Computed values

mTASK predicts that wurtzite MgS has a harmonic average of the effective mass of holes over crystal directions of 0.892 m0. r2SCAN+D3(BJ) gives trigonal Ca2Ga2S5 in P-3m1, no. 164 a harmonic average of the effective mass of holes over crystal directions of 0.742 m0. r2SCAN predicts that tetragonal SrCaS6 in P-4, no. 81 has a harmonic average of the effective mass of holes over crystal directions of 1.359 m0, a highest zone-center phonon frequency of the computed cell of 466.3 cm-1 and a mixing energy relative to SrS3 and CaS3 in the P-421m structure of 1.670 meV/atom. r2SCAN gives Li3AlGa2O6 in P-31m a harmonic average of the effective mass of holes over crystal directions of 1.217 m0. LDA gives monoclinic MgIn2Se2Te2 in C2, no. 5 (biaxially strained by -3.6% in the (001) plane, cell otherwise fixed) a harmonic average of the effective mass of holes over crystal directions of 0.196 m0. LDA predicts that tetragonal Zn2SeS in P-4m2, no. 115 (1/1 superlattice) has a harmonic average of the effective mass of holes over crystal directions of 0.262 m0. r2SCAN gives cubic Sr3SnS4 in Pm-3m, no. 221 a harmonic average of the effective mass of holes over crystal directions of 0.071 m0, a shear modulus (VRH average) of 32.43 GPa, an E_Hill of 81.17 GPa, an elastic stiffness coefficient c11 of 125.0 GPa and an elastic stiffness coefficient c12 of 19.11 GPa. r2SCAN+D3(BJ) gives triclinic C4H9NO2Se in P-1, no. 2 (remark: doubtful) a harmonic average of the effective mass of holes over crystal directions of 2.644 m0. PBEsol predicts that CsScH2P2O8 in P21/c has a harmonic average of the effective mass of holes over crystal directions of 2.725 m0. r2SCAN gives orthorhombic MgB4 in Pnma, no. 62 (under biaxial strain of +1.2% in the (001) plane) a harmonic average of the effective mass of holes over crystal directions of 0.196 m0, an energy difference ΔE with respect to the unstrained lattice of 2.370 meV/atom and a mean in-plane stress (negative in compression) of 3.674 GPa. LDA gives C12H9NOS2 in P21/c (at 2 GPa) (remark: doubtful: the cell isn't fully relaxed) a harmonic average of the effective mass of holes over crystal directions of 1.313 m0. PBEsol predicts that NiCu2Mn2O6 in R3 (remark: doubtful) has a harmonic average of the effective mass of holes over crystal directions of 1.853 m0. r2SCAN+D4 gives tetragonal Ca4BiTe2Br in I4/mmm, no. 139 a harmonic average of the effective mass of holes over crystal directions of 0.497 m0. vdW-DF3-opt1 predicts that SrPO3F in P21/c has a harmonic average of the effective mass of holes over crystal directions of 7.468 m0. r2SCAN gives tetragonal Ba2TiSnO6 in P4/mmm, no. 123 (under +5.4% shear between [001] and [110]) (remark: doubtful) a harmonic average of the effective mass of holes over crystal directions of 1.171 m0. HSE06 gives orthorhombic MgAs2 in Pna21, no. 33 a harmonic average of the effective mass of holes over crystal directions of 0.821 m0. PBEsol predicts that cubic LaAlF6 in Fm-3m, no. 225 (remark: doubtful) has a harmonic average of the effective mass of holes over crystal directions of 5.621 m0. MGGAC gives tetragonal Mg2SeTe in P4/mmm, no. 123 (remark: doubtful) a harmonic average of the effective mass of holes over crystal directions of 0.466 m0. TPSS gives orthorhombic BAlN2 in Pca21, no. 29 (under biaxial strain of +1.5% in the (001) plane) a harmonic average of the effective mass of holes over crystal directions of 0.660 m0, an energy difference ΔE with respect to the unstrained lattice of 6.244 meV/atom and a mean in-plane stress (negative in compression) of 8.401 GPa. r2SCAN gives trigonal TlCdSbBr6 in P312, no. 149 a harmonic average of the effective mass of holes over crystal directions of 1.739 m0. rev-vdW-DF2 gives tetragonal Ag4SeF2 in I4/mmm, no. 139 a harmonic average of the effective mass of holes over crystal directions of 0.846 m0. TM gives Rh2SbAsSe2 in P21 a harmonic average of the effective mass of holes over crystal directions of 0.341 m0 and a mixing energy relative to RhSbSe and RhAsSe in the P213 structure of 24.39 meV/atom. r2SCAN+rVV10 predicts that triclinic C16H11ClO in P1, no. 1 has a harmonic average of the effective mass of holes over crystal directions of 2.493 m0. r2SCAN gives BaCrO4 in I41/amd (remark: doubtful) a harmonic average of the effective mass of holes over crystal directions of 5.742 m0.